PET-OMAD-S (machine-learned potential) gives delafossite cuprous aluminate (CuAlO2) (R-3m) (6 GPa) a lowest optical-branch frequency at the BZ center (negative for an imaginary mode) of 138.2 cm⁻¹, a directionally averaged linear coefficient of thermal expansion (CTE) at 300 K of 5.674 10⁻⁶/K, an α⊥c(300 K) of 9.270 10⁻⁶/K, an αc at 300 K of -1.518 10⁻⁶/K, an overall Grueneisen parameter (T = 300 K) of 1.103 and a molar heat capacity at constant pressure and 300 K of 70.00 J/(mol K). Measurements on CuAlO2 (delafossite, R-3m) at ambient pressure find a linear thermal expansion coefficient of 11.2 10⁻⁶/K (along a, 298 to 1273 K) and a linear thermal expansion coefficient of 4.1 10⁻⁶/K (along c, 298 to 1273 K).

GGA-PBEsol gives AlB2-type scandium diboride (ScB2) a directionally averaged linear coefficient of thermal expansion (CTE) at 300 K of 5.593 10⁻⁶/K, an overall Grueneisen parameter (T = 300 K) of 1.228, a molar heat capacity at constant pressure and 300 K of 48.78 J/(mol K) and a S(298.15 K) of 32.88 J/(mol K). In experiments on it, the linear thermal expansion coefficient is 7.1 10⁻⁶/K (293 to 873 K, average over directions).

GGA-PBEsol predicts that MgZn2Te3 (P3m1) has a S(298.15 K) of 243.66 J/(mol K).

GGA-PBEsol gives In4SbAs3 (P-43m) a directionally averaged linear coefficient of thermal expansion (CTE) at 300 K of 5.295 10⁻⁶/K, an overall Grueneisen parameter (T = 300 K) of 0.615, a molar heat capacity at constant pressure and 300 K of 191.84 J/(mol K) and a S(298.15 K) of 325.12 J/(mol K).

GGA-PBEsol gives Pb4SeS3 (Pm-3m) a directionally averaged linear coefficient of thermal expansion (CTE) at 300 K of 23.13 10⁻⁶/K, an overall Grueneisen parameter (T = 300 K) of 2.623, a molar heat capacity at constant pressure and 300 K of 205.04 J/(mol K) and a S(298.15 K) of 375.84 J/(mol K).

PBEsol, harmonic predicts that SrCdBiH (P-3m1) (element: Sr) has an edge ratio ν_high/ν_low of the lowest-frequency vibrational band gap calculated with PBEsol (1 if no gap opens) of 3.03, an E_ZPE from PBEsol phonons of 47.8 meV/atom, a PBEsol vibrational entropy S_vib at 298 K of 157.6 J/(mol K), a Sr-projected mean phonon frequency from PBEsol of 83 cm⁻¹, a mean force constant of Sr (PBEsol) of 40 N/m and a PBEsol rms displacement of Sr along one axis at 0 K of 0.0532 Å.

PBEsol, quasi-harmonic to first order, at constant pressure predicts that Sr2TiNbO6 (I4/m) has an isobaric heat capacity Cp at 300 K (PBEsol) of 207 J/(mol K).

PET-OMAD-S (machine-learned potential) predicts that SrCuP (P6_3/mmc) has a lowest optical-branch frequency at the BZ center (negative for an imaginary mode) of 95.48 cm⁻¹, a directionally averaged linear coefficient of thermal expansion (CTE) at 300 K of 9.922 10⁻⁶/K, an overall Grueneisen parameter (T = 300 K) of 1.009, a molar heat capacity at constant pressure and 300 K of 71.01 J/(mol K) and a S(298.15 K) of 100.32 J/(mol K).

PBEsol, harmonic gives Cs2LiLuCl6 (Fm-3m) a maximum lattice vibrational frequency at the PBEsol level of 288 cm⁻¹, a GGA-PBEsol frequency of the leading phonon instability (negative, 0 if absent) of 0 cm⁻¹, a lowest Γ-point optical phonon frequency (PBEsol, negative if imaginary) of 49 cm⁻¹, a PBEsol harmonic phonon heat capacity CV at 298 K of 240 J/(mol K) and an octahedral tilt mode frequency (PBEsol, negative if imaginary) of 49 cm⁻¹.

PBEsol, harmonic predicts that CeCr2B6 (Immm) has an edge ratio ν_high/ν_low of the lowest-frequency vibrational band gap calculated with PBEsol (1 if no gap opens) of 1.04, an E_ZPE from PBEsol phonons of 93.8 meV/atom and a PBEsol vibrational entropy S_vib at 298 K of 108.9 J/(mol K).

GGA-PBEsol gives TaAl3 (tantalum trialuminide) (P4/mmm) a lowest optical-branch frequency at the BZ center (negative for an imaginary mode) of 78.35 cm⁻¹, a directionally averaged linear coefficient of thermal expansion (CTE) at 300 K of 12.09 10⁻⁶/K, an α⊥c(300 K) of 11.82 10⁻⁶/K, an αc at 300 K of 12.63 10⁻⁶/K, an overall Grueneisen parameter (T = 300 K) of 1.754 and a molar heat capacity at constant pressure and 300 K of 93.92 J/(mol K). Experiment gives TaAl3 (I4/mmm) a linear thermal expansion coefficient of 11.7 10⁻⁶/K.

GGA-PBEsol predicts that ZrP (Fm-3m) has a directionally averaged linear coefficient of thermal expansion (CTE) at 300 K of 8.369 10⁻⁶/K, an overall Grueneisen parameter (T = 300 K) of 1.782, a molar heat capacity at constant pressure and 300 K of 45.52 J/(mol K) and a S(298.15 K) of 54.02 J/(mol K).